cubic copper(I) iodide (110)/zinc-blende zinc telluride (110) / r²SCAN+rVV10 (remark: not checked against measurements) / valence band offset Ev(film) − Ev(substrate) 0.43 eV / conduction band offset Ec(film) − Ec(substrate) 0.38 eV
tetragonal SmSF(001)/cubic silicon(100), coincidence cell 2 / r²SCAN+rVV10 with HSE06 band edges (remark: 4f levels left out) / valence band offset Ev(film) − Ev(substrate) -1.93 eV / conduction band offset Ec(film) − Ec(substrate) -1.01 eV